First-principles data

Calculations on Zr(O$_{2}$)(SO$_{4}$) (Pnma, #62) with r²SCAN yield a unit-cell volume of 444.5 Å³, a number of atoms in the cell of 32 and a volume per atom of 13.89 Å³.
With PET-MAD-S 1.6 (machine-learned potential), we obtain for Zr4CN2 (I-4m2) a unit-cell volume (Z = 2) of 199.4 Å³.
Calculations on NaLiGe$_{2}$Cl$_{6}$ (R3, #146) with vdW-DF2 yield a unit-cell volume (hexagonal axes) of 810.3 Å³, a number of formula units Z of 3 and a volume per atom of 27.01 Å³.
With r²SCAN, we obtain for CrMoO$_{4}$ (Cmmm, #65) a unit-cell volume (24 atoms) of 249.1 Å³ and a volume per atom of 10.38 Å³.